Computed values

[r2SCAN + spin-orbit coupling] half-Heusler TiCoSb, conduction electrons (remark: The undoped crystal's own electrons and holes change the coefficient by 10 μV/K or more up to 10¹⁹ per cm³ at 900 K, and the second set's often at heavier doping and lower temperature too. Those values hang on the gap, and on giving electrons and holes the same relaxation time. HSE06 gives these bands a gap of 1.40 eV): 600 K Seebeck coefficient when doped to 1e+18 carriers per cubic centimeter = -774 μV K⁻¹, 600 K Seebeck coefficient when doped to 1e+19 carriers per cubic centimeter = -576 μV K⁻¹, 600 K Seebeck coefficient when doped to 1e+20 carriers per cubic centimeter = -378 μV K⁻¹, 600 K Seebeck coefficient when doped to 1e+21 carriers per cubic centimeter = -190 μV K⁻¹
[r2SCAN + spin-orbit coupling] orthorhombic LaTe3 in No. 63, conduction electrons (remark: The undoped crystal's own electrons and holes change the coefficient by 10 μV/K or more up to 10²¹ per cm³ at 300 K, up to 10²¹ at 600 K and up to 10²¹ at 900 K, and the second set's often at heavier doping and lower temperature too. Those values hang on the overlap, and on giving electrons and holes the same relaxation time. r2SCAN can close a real gap. HSE06 gives these bands no gap): 600 K Seebeck coefficient when doped to 1e+18 carriers per cubic centimeter = -4 μV K⁻¹, 600 K Seebeck coefficient when doped to 1e+19 carriers per cubic centimeter = -4 μV K⁻¹, 600 K Seebeck coefficient when doped to 1e+20 carriers per cubic centimeter = -4 μV K⁻¹
[HSE06 + spin-orbit coupling] monoclinic AgC5O3NH4S in No. 5, conduction electrons: 600 K Seebeck coefficient when doped to 1e+18 carriers per cubic centimeter = -775 μV K⁻¹, 600 K Seebeck coefficient when doped to 1e+19 carriers per cubic centimeter = -577 μV K⁻¹, 600 K Seebeck coefficient when doped to 1e+20 carriers per cubic centimeter = -378 μV K⁻¹, 600 K Seebeck coefficient when doped to 1e+21 carriers per cubic centimeter = -179 μV K⁻¹
[r2SCAN + spin-orbit coupling] wurtzite AlN, conduction electrons: 600 K Seebeck coefficient when doped to 1e+18 carriers per cubic centimeter = -433 μV K⁻¹, 600 K Seebeck coefficient when doped to 1e+19 carriers per cubic centimeter = -240 μV K⁻¹, 600 K Seebeck coefficient when doped to 1e+20 carriers per cubic centimeter = -85 μV K⁻¹
[r2SCAN + spin-orbit coupling] 1T-PtS2, free holes (remark: The undoped crystal's own electrons and holes change the coefficient by 10 μV/K or more up to 10¹⁸ per cm³ at 600 K and up to 10¹⁹ at 900 K, and the second set's often at heavier doping and lower temperature too. Those values, of which some even have their sign reversed, hang on the gap, and on giving electrons and holes the same relaxation time. r2SCAN usually makes a gap too narrow. HSE06 gives these bands a gap of 1.29 eV): 600 K Seebeck coefficient when doped to 1e+18 carriers per cubic centimeter = 697 μV K⁻¹, 600 K Seebeck coefficient when doped to 1e+19 carriers per cubic centimeter = 517 μV K⁻¹, 600 K Seebeck coefficient when doped to 1e+20 carriers per cubic centimeter = 320 μV K⁻¹, 600 K Seebeck coefficient when doped to 1e+21 carriers per cubic centimeter = 137 μV K⁻¹
[HSE06 + spin-orbit coupling] CaHPO4·2H2O in Cc, electrons: 600 K Seebeck coefficient when doped to 1e+18 carriers per cubic centimeter = -494 μV K⁻¹, 600 K Seebeck coefficient when doped to 1e+19 carriers per cubic centimeter = -299 μV K⁻¹, 600 K Seebeck coefficient when doped to 1e+20 carriers per cubic centimeter = -125 μV K⁻¹
[HSE06 + spin-orbit coupling] half-Heusler MgCuBi, conduction electrons: 600 K Seebeck coefficient when doped to 1e+18 carriers per cubic centimeter = -5 μV K⁻¹, 600 K Seebeck coefficient when doped to 1e+19 carriers per cubic centimeter = -5 μV K⁻¹, 600 K Seebeck coefficient when doped to 1e+20 carriers per cubic centimeter = -6 μV K⁻¹, 600 K Seebeck coefficient when doped to 1e+21 carriers per cubic centimeter = -9 μV K⁻¹
[HSE06 + spin-orbit coupling] BiSb3Te6 in R3m, holes: 600 K Seebeck coefficient when doped to 1e+18 carriers per cubic centimeter = 95 μV K⁻¹, 600 K Seebeck coefficient when doped to 1e+19 carriers per cubic centimeter = 196 μV K⁻¹, 600 K Seebeck coefficient when doped to 1e+20 carriers per cubic centimeter = 159 μV K⁻¹
[HSE06 + spin-orbit coupling] Ba2TeSe in Pmmn, holes: 600 K Seebeck coefficient when doped to 1e+18 carriers per cubic centimeter = 596 μV K⁻¹, 600 K Seebeck coefficient when doped to 1e+19 carriers per cubic centimeter = 401 μV K⁻¹, 600 K Seebeck coefficient when doped to 1e+20 carriers per cubic centimeter = 224 μV K⁻¹, 600 K Seebeck coefficient when doped to 1e+21 carriers per cubic centimeter = 85 μV K⁻¹
[r2SCAN + spin-orbit coupling] triclinic SrB4O6F2 in No. 2, free holes (remark: The holes are so heavy that they may hop rather than move in bands, which the calculation assumes): 600 K Seebeck coefficient when doped to 1e+18 carriers per cubic centimeter = 830 μV K⁻¹, 600 K Seebeck coefficient when doped to 1e+19 carriers per cubic centimeter = 631 μV K⁻¹, 600 K Seebeck coefficient when doped to 1e+20 carriers per cubic centimeter = 433 μV K⁻¹, 600 K Seebeck coefficient when doped to 1e+21 carriers per cubic centimeter = 230 μV K⁻¹
[r2SCAN + spin-orbit coupling] Ba2PdH4 in Pnma, electrons: 600 K Seebeck coefficient when doped to 1e+18 carriers per cubic centimeter = -724 μV K⁻¹, 600 K Seebeck coefficient when doped to 1e+19 carriers per cubic centimeter = -525 μV K⁻¹, 600 K Seebeck coefficient when doped to 1e+20 carriers per cubic centimeter = -329 μV K⁻¹, 600 K Seebeck coefficient when doped to 1e+21 carriers per cubic centimeter = -147 μV K⁻¹
[r2SCAN + spin-orbit coupling] CdBeTe2 in Pmn21, holes: 600 K Seebeck coefficient when doped to 1e+18 carriers per cubic centimeter = 534 μV K⁻¹, 600 K Seebeck coefficient when doped to 1e+19 carriers per cubic centimeter = 340 μV K⁻¹, 600 K Seebeck coefficient when doped to 1e+20 carriers per cubic centimeter = 169 μV K⁻¹, 600 K Seebeck coefficient when doped to 1e+21 carriers per cubic centimeter = 48 μV K⁻¹